Within r2SCAN+rVV10, Sr5SnBr6 (C2/m) (remark: the crystal is unstable) is found to have an energy required to release solid Br of 3.49 eV per Br atom.